Q: What does r2SCAN give for RuAgZn in P4/nmm?
A: The average Bader volume of Ru is 14.8 Å³, the average Bader volume of Ag is 17.1 Å³ and the average Bader volume of Zn is 12.4 Å³.